First-principles data

| Crystal | Space group | Theory | r2SCAN superconducting transition temperature from isotropic Eliashberg theory [K] |
|---|---|---|---|
| TiRuIrIn | P42/mmc | isotropic Eliashberg theory in r²SCAN | 0.0 |
| D022 TaGa3 | - | isotropic Eliashberg theory in r²SCAN | 0.0 |